DFT results

r2SCAN+rVV10 with HSE06 band edges predicts that substitutional cobalt on the tin site in Cd2SnSiAs4 (I-4) (growth conditions giving the lowest defect formation energy) has an E_f(q = +2, EF = E_VBM) of 2.41 eV, an E_f(q = +1, EF = E_VBM) of 1.99 eV, an E_f(q = 0, EF = E_VBM) of 2.08 eV, an E_f(q = -1, EF = E_VBM) of 2.43 eV, an E_f(q = -2, EF = E_VBM) of 3.11 eV and an E_f(q = -3, EF = E_VBM) of 4.96 eV.
r2SCAN with HSE06 band edges gives substitutional indium on the tin site in half-Heusler TaCoSn (growth conditions giving the lowest defect formation energy) (remark: further charges may be stable) an E_f(q = -1, EF = E_VBM) of 1.51 eV.
r2SCAN+rVV10 with HSE06 band edges predicts that an interstitial lithium atom in rock-salt barium telluride (Fm-3m) (growth conditions giving the lowest defect formation energy) has an E_f(q = +1, EF = E_VBM) of -1.73 eV and an E_f(q = 0, EF = E_VBM) of 0.54 eV.
r2SCAN with HSE06 band edges predicts that substitutional nitrogen on the selenium site in ordered ZnSe0.25S0.75 (R3m) (growth conditions giving the lowest defect formation energy) has an E_f(q = 0, EF = E_VBM) of 2.42 eV and an E_f(q = -1, EF = E_VBM) of 2.55 eV.
r2SCAN with HSE06 band edges predicts that Si on Al's site in YAl3N4 (Cm) (site 2a at 0.24 0 0.89, in the growth that favours it most) has an E_f(q = -1, EF = E_VBM) of 4.92 eV.
r2SCAN with HSE06 band edges gives substitutional phosphorus on the arsenic site in zinc diarsenide (ZnAs2) (P43212) (8b position, fractional coordinates 0.0, 0.98, 0.87, optimal growth conditions for forming the defect) an E_f(q = 0, EF = E_VBM) of 0.10 eV.
r2SCAN with HSE06 band edges predicts that substitutional nickel on the scandium site in Y3ScO6 (Ia-3) (growth conditions giving the lowest defect formation energy) has an E_f(q = +3, EF = E_VBM) of -0.01 eV, an E_f(q = +2, EF = E_VBM) of 0.48 eV, an E_f(q = +1, EF = E_VBM) of 0.23 eV, an E_f(q = 0, EF = E_VBM) of 1.80 eV, an E_f(q = -1, EF = E_VBM) of 3.58 eV and an E_f(q = -2, EF = E_VBM) of 8.21 eV.
r2SCAN with HSE06 band edges predicts that a native nitrogen interstitial in ordered In0.5Ga0.5N (I-42d) (in equilibrium with the competing phases the host would decompose into) (remark: further charges may be stable) has an E_f(q = +2, EF = E_VBM) of 1.89 eV and an E_f(q = +1, EF = E_VBM) of 2.46 eV.
r2SCAN with HSE06 band edges predicts that substitutional carbon on the oxygen site in Al2MoO6 (P42/mnm) (Wyckoff position 8j (0.3, 0.3, 0.33), chemical potential limit giving the lowest defect formation energy) (remark: further charges may be stable) has an E_f(q = +4, EF = E_VBM) of -3.63 eV.
r2SCAN with HSE06 band edges predicts that substitutional magnesium on the cadmium site in Cd2(SO4)(OH)2 (C2/c) (growth conditions giving the lowest defect formation energy) has an E_f(q = 0, EF = E_VBM) of 0.12 eV.
r2SCAN+rVV10 with HSE06 band edges predicts that substitutional nitrogen on the sulfur site in boron disulfide (BS2) (P21/c) (Wyckoff site 4e at 0.24, 0.03, 0.27, growth conditions giving the lowest defect formation energy) has an E_f(q = +1, EF = E_VBM) of 3.31 eV, an E_f(q = 0, EF = E_VBM) of 2.61 eV and an E_f(q = -1, EF = E_VBM) of 3.83 eV.
r2SCAN with HSE06 band edges predicts that a zinc antisite on the sodium site in NaAgZnF4 (Imma) (growth conditions giving the lowest defect formation energy) (remark: further charges may be stable) has an E_f(q = -1, EF = E_VBM) of 5.88 eV.
r2SCAN with HSE06 band edges gives substitutional silicon on the aluminum site in CuAl3As2Se2 (P-4m2) (1d position, fractional coordinates 0, 0, 0.5, optimal growth conditions for forming this defect) an E_f(q = +1, EF = E_VBM) of -0.34 eV and an E_f(q = -1, EF = E_VBM) of 3.22 eV.
r2SCAN with HSE06 band edges predicts that an interstitial hydrogen atom in barium azide (Ba(N3)2) (P21/m) (growth conditions giving the lowest defect formation energy) has an E_f(q = +1, EF = E_VBM) of -0.52 eV, an E_f(q = 0, EF = E_VBM) of 1.62 eV and an E_f(q = -1, EF = E_VBM) of 5.00 eV.
r2SCAN with HSE06 band edges predicts that K on Cs's site in CsOH·2H2O (Pca21) (site 4a at 0.15 0.4 0.39, in the growth that favours it most) has an E_f(q = +1, EF = E_VBM) of -1.57 eV and an E_f(q = 0, EF = E_VBM) of 0.24 eV.
r2SCAN+rVV10 with HSE06 band edges gives a zinc antisite on the selenium site in ordered Mg0.5Zn0.5Se (Pmn21) (under growth conditions most conducive to the defect, on the 2a site at (0, 0.38, 0.26)) an E_f(q = -2, EF = E_VBM) of 8.70 eV.
r2SCAN+rVV10 with HSE06 band edges gives substitutional aluminum on the antimony site in stibnite antimony trisulfide (Wyckoff position 4c at (0.35, 0.25, 0.97), growth conditions giving the defect its lowest formation energy) (remark: further charges may be stable) an E_f(q = 0, EF = E_VBM) of 0.68 eV, an E_f(q = -1, EF = E_VBM) of 2.37 eV and an E_f(q = -2, EF = E_VBM) of 3.69 eV.
r2SCAN with HSE06 band edges gives Cl on O's site in TiSi2O6 (C2/c) (site 8f at 0.14 0.24 0.22, in the growth that favours it most) (remark: further charges may be stable) an E_f(q = +1, EF = E_VBM) of -2.35 eV and an E_f(q = 0, EF = E_VBM) of 1.17 eV.
r2SCAN with HSE06 band edges gives substitutional bromine on the oxygen site in rutile tin dioxide (growth conditions giving the lowest defect formation energy) (remark: further charges may be stable) an E_f(q = +1, EF = E_VBM) of 1.36 eV and an E_f(q = 0, EF = E_VBM) of 4.17 eV.
r2SCAN+rVV10 with HSE06 band edges predicts that substitutional antimony on the selenium site in barium triselenide (BaSe3) (P-421m) (Wyckoff position 2c at (0, 0.5, 0.17), growth conditions giving the defect its lowest formation energy) has an E_f(q = +1, EF = E_VBM) of 0.70 eV, an E_f(q = 0, EF = E_VBM) of 1.21 eV and an E_f(q = -1, EF = E_VBM) of 2.11 eV.
r2SCAN+rVV10 with HSE06 band edges predicts that substitutional iodine on the tellurium site in rhombohedral bismuth telluride (R-3m) (Wyckoff position 6c at (0, 0, 0.21), growth conditions giving the defect its lowest formation energy) (remark: further charges may be stable) has an E_f(q = +1, EF = E_VBM) of -0.01 eV and an E_f(q = 0, EF = E_VBM) of 0.84 eV.
r2SCAN with HSE06 band edges gives substitutional fluorine on the oxygen site in SbP5O14 (Pnma) (Wyckoff position 4c at (0.47, 0.25, 0.17), growth conditions giving the defect its lowest formation energy) (remark: further charges may be stable) an E_f(q = +1, EF = E_VBM) of -2.72 eV, an E_f(q = 0, EF = E_VBM) of 2.02 eV and an E_f(q = -1, EF = E_VBM) of 4.86 eV.
r2SCAN+rVV10 with HSE06 band edges predicts that substitutional bromine on the selenium site in ordered SrSe0.75S0.25 (P4/mmm) (Wyckoff position 1c at (0.5, 0.5, 0), growth conditions giving the defect its lowest formation energy) has an E_f(q = +1, EF = E_VBM) of -2.97 eV and an E_f(q = 0, EF = E_VBM) of 0.09 eV.
r2SCAN+rVV10 with HSE06 band edges gives substitutional indium on the cadmium site in AgCd2GaSe4 (I-42m) (growth conditions giving the lowest defect formation energy) an E_f(q = +1, EF = E_VBM) of -0.71 eV and an E_f(q = 0, EF = E_VBM) of 0.72 eV.
r2SCAN+rVV10 with HSE06 band edges predicts that substitutional chlorine on the selenium site in Ba2TeSe2 (I4/mmm) (growth conditions giving the lowest defect formation energy) has an E_f(q = +1, EF = E_VBM) of 0.01 eV, an E_f(q = 0, EF = E_VBM) of 1.17 eV and an E_f(q = -1, EF = E_VBM) of 2.37 eV.
r2SCAN with HSE06 band edges gives Ga on Lu's site in Lu3Ga5O12 (Ia-3d) (in the growth that favours it most) (remark: further charges may be stable) an E_f(q = +1, EF = E_VBM) of 0.75 eV, an E_f(q = 0, EF = E_VBM) of 1.75 eV, an E_f(q = -1, EF = E_VBM) of 6.53 eV and an E_f(q = -2, EF = E_VBM) of 11.03 eV.
r2SCAN with HSE06 band edges gives Mn on Ca's site in rock-salt CaS (Fm-3m) (in the growth that favours it most) an E_f(q = -1, EF = E_VBM) of 4.23 eV.
r2SCAN+rVV10 with HSE06 band edges gives interstitial H in Cu2ZnGeTe4 (I-4) (in the growth that favours it most) an E_f(q = +1, EF = E_VBM) of 1.57 eV and an E_f(q = -1, EF = E_VBM) of 2.21 eV.
r2SCAN with HSE06 band edges predicts that a fluorine monovacancy in BaGeOF4 (Pbcm) (Wyckoff site 8e at 0.32, 0.58, 0.52, growth conditions giving the lowest defect formation energy) (remark: further charges may be stable) has an E_f(q = +1, EF = E_VBM) of -2.49 eV, an E_f(q = 0, EF = E_VBM) of 1.80 eV and an E_f(q = -1, EF = E_VBM) of 5.75 eV.
r2SCAN with HSE06 band edges predicts that As on P's site in MgSiAsP (I212121) (in the growth that favours it most) has an E_f(q = +2, EF = E_VBM) of 0.62 eV, an E_f(q = +1, EF = E_VBM) of 0.26 eV and an E_f(q = 0, EF = E_VBM) of 0.00 eV.
r2SCAN+rVV10 with HSE06 band edges predicts that substitutional fluorine on the selenium site in ordered W0.5Mo0.5Se2 (Cmm2) (Wyckoff site 4e at 0, 0.12, 0.33, growth conditions giving the lowest defect formation energy) has an E_f(q = +1, EF = E_VBM) of 0.87 eV, an E_f(q = 0, EF = E_VBM) of 1.64 eV and an E_f(q = -1, EF = E_VBM) of 3.03 eV.
r2SCAN with HSE06 band edges predicts that substitutional silicon on the gallium site in ordered Ga1.75Al0.25O3 (P-1) (2i site at (0.09, 0.09, 0.7), under the growth conditions most favorable for the defect) has an E_f(q = +1, EF = E_VBM) of -3.15 eV and an E_f(q = 0, EF = E_VBM) of 1.20 eV.